Computed values

orthorhombic ZrAgBa2Te5 in Cmc2_1, orthorhombic
functional: r2SCAN+rVV10
unit cell volume (Z = 4): 1202 Å³

orthorhombic Al2GeO5 in Cmcm, orthorhombic
functional: DFT-PBEsol
unit cell volume (32 atoms): 318.8 Å³
volume per atom: 9.963 Å³

rhombohedral InTe in R-3m, rhombohedral
functional: r2SCAN+D3(BJ)
volume of the conventional unit cell (hexagonal axes, 12 atoms): 432.8 Å³

trigonal InZn2Sb2 in P-3m1, trigonal
functional: DFT-r2SCAN
volume of the conventional unit cell: 125.2 Å³
number of formula units Z: 1
volume per atom: 25.04 Å³

rhombohedral Sb2Sc2Se3Te3 in R3m, rhombohedral
functional: rev-vdW-DF2
volume of the conventional unit cell (hexagonal axes): 835.4 Å³
number of formula units Z: 3

Hg2Cd3S4Se in R3m
functional: DFT-r2SCAN
cell volume V (hexagonal axes): 789.6 Å³
number of atoms in the cell: 30

monoclinic CuLuCsSe3 in P2_1/m, monoclinic
functional: r2SCAN+rVV10
unit cell volume (12 atoms): 346.3 Å³
volume per atom: 28.86 Å³

cubic Cd3Nb2P4 in P-43m, cubic
functional: DFT-PBEsol
volume of the unit cell (Z = 1): 193.5 Å³